Calculated properties

[Boltzmann transport with scattering in proportion to the density of states (r2SCAN's bands fitted to HSE06's, with spin-orbit coupling)] RbNbSe3 in P212121, #19, temperature: 600, bands: hse06, doping: 19: Seebeck coefficient with 10¹⁹ electrons per cm³ at 600 K, with scattering in proportion to the density of states = -422 μV/K, Seebeck coefficient with 10¹⁹ holes per cm³ at 600 K, with scattering in proportion to the density of states = 384 μV/K